DFT results

Crystal & Space group & Theory & Remark & Barrier to splitting adsorbed CH4 in r2SCAN [eV] & Barrier to splitting gaseous CH4 in r2SCAN [eV] & Transition-state energy for splitting CH4 in r2SCAN [eV] \\
\hline
intermetallic CaPtZn$_{2}$ (011) & No. 62 & r2SCAN meta-GGA & on (011), C next to Ca, H to Ca and Pt & 1.50 & 1.321 & 1.32 \\